Calculated properties

CaNi4Sn2Y (P-6m2, hexagonal) | r²SCAN | formation energy: -0.40 eV per atom
Zn4Ga6Al5In (C2/m) | HSE06 | calculated band gap: 0.00 eV
Ca3N3V (Cmcm, orthorhombic), substitutional O on the N site (O(N)), 8g site at (0.19, 0.62, 0.25) | HSE06 | transition level above valence band (+1/0): 1.30 eV | transition level below conduction band (+1/0): 0.59 eV
ZrRhGe (P-62m) | r²SCAN | field gradient Vzz (Zr): 1.02 ×10²¹ V/m² | field gradient's asymmetry (Zr): 0.46 | quadrupole coupling size (Zr): 4.33 MHz | highest NQR line (Zr): 1.25 MHz | field gradient Vzz (Rh): -2.66 ×10²¹ V/m² | field gradient's asymmetry (Rh): 0.69
Li2MgI4 (Cmmm), Te substituting for I (5-fold site), 1 in 16 | HSE06 | calculated widest gap near the Fermi level: 2.522 eV | calculated gap between filled and empty levels: 1.168 eV | net spin moment of the cell: 1 μB | largest spin moment on one atom: 0.497 μB
CoFe2GaN (P4/mmm, tetragonal) | r²SCAN | reflectance (450 nm): 46 % | reflectance (550 nm): 46 % | reflectance (633 nm): 44 % | reflectance (650 nm): 44 %
SrSnF6 (Fm-3m), (001) surface, 4.4 Å film | HISS+SOC | surface ionization energy: 11.22 eV
AlCoMnPt (F-43m, cubic) | SevenNet-0 (machine-learned potential) | bulk modulus: 182 GPa
alpha-Al2O3 (R-3c, rhombohedral), Hf–La defect pair (Hf(Al)–La(Al)) | HSE06 | binding energy (positive if they attract) (Fermi level at mid-gap): 0.41 eV | binding energy (positive if they attract) (between neutral defects): 0.56 eV
O6Sb2W (P-1, triclinic), O vacancy (V(O)), most favourable growth environment for this defect, position 2i, (x, y, z) = (0.31, 0.12, 0.44) | r2SCAN with HSE06 band edges (remark: further charges may be stable) | formation energy with Fermi level in mid gap: -0.14 eV
NiO8S2Sr (R-3, rhombohedral), for T = 300 K | r2SCAN+U | lattice thermal conductivity (a): 2.8 W/(m K) | lattice thermal conductivity (b): 2.8 W/(m K) | lattice thermal conductivity (c): 1.9 W/(m K)
AlCuNbZn (Pmmm, orthorhombic) | r²SCAN | bulk modulus: 146 GPa
BiCaO12P3Ti (R3c, rhombohedral) | r²SCAN | r2SCAN gap without the coupling: 1.85 eV
B2Cd2O5 (P-1, triclinic), native Cd interstitial (Cd(i)) | r2SCAN with HSE06 band edges (remark: further charges may be stable) | emission width at 300 K (hole capture at charge 0): 0.60 eV
VO (Pmmn) | r2SCAN+U | quadrupole coupling size (O): 0.261 MHz | highest NQR line (O): 0.072 MHz
TiSi2(111) (Fddd) on a cubic TiC(100) substrate | r2SCAN+rVV10 | work of separation: 2.07 J/m² | shortest distance across: 1.81 Å | contact potential: -0.0569 eV
NiRuY2 (P4/mmm, tetragonal), (100)-oriented surface, terminated by half a plane of Y, with NiRu beneath | r²SCAN | tensile surface stress averaged over directions: 1.3 N/m
C4H4I2ZnN2 (Imma) | optB88-vdW | hole mass (harmonic mean over directions): 0.683 m_e
CuTi2O5 (C2/c), (510) surface, ending in 3 O (out of Ti2O4) over 2 Cu, O, Ti2O2 (out of Ti2O4) and Ti2O4, from the bulk band edges | r²SCAN | surface ionization energy: 6.64 eV
CaGeTe2 (R-3m) | r2SCAN+rVV10 | formation energy: -0.90 eV per atom
elpasolite Cs2KAlF6 (Fm-3m) | r2SCAN shifted to the HSE06 gap | refractive index at long wavelengths: 1.48 | electronic permittivity: 2.19 | refractive index at 589 nm: 1.49 | Abbe number: 100 | onset of direct absorption at 1 per μm: 9.52 eV | calculated onset above band gap: 0.31 eV
Sr4Ru2CoNiSi4 (P1) | HSE06 | calculated band gap: 0.00 eV
BiPtYb (F-43m, cubic) | r2SCAN+rVV10 | formation energy: -0.96 eV per atom
BaTa4O11 (P6322) | r2SCANh | calculated band gap: 4.82 eV